When MoPt12Cu3 (P4/mmm) is calculated with r2SCAN meta-GGA, the Mo-site Vzz is 1.32 ×10²¹ V/m², the η of the EFG at Mo is 0.00, the modulus of the molybdenum nuclear quadrupole coupling e²Qq/h is 0.704 MHz and the highest Mo NQR frequency is 0.211 MHz.
We ran r²SCAN+rVV10 on Sn2SiF8 (C2/m) and found that its electron effective mass m* (in-plane) is 5.1 m_e, its electron DOS mass mde is 3.3 m_e, its electron effective density of states (Nc) at 300 K is 1.5e+20 cm^-3, its CB1–CB2 separation is 0.48 eV, its mh* is 3.1 m_e and its in-plane hole mass is 6.8 m_e.